RbMgSbBr6 (P312), (11-20) surface, 14.1 Å film
functional: SOGGA
remark: doubtful: it includes the strain energy of another functional's geometry
surface formation energy: 0.15 J/m²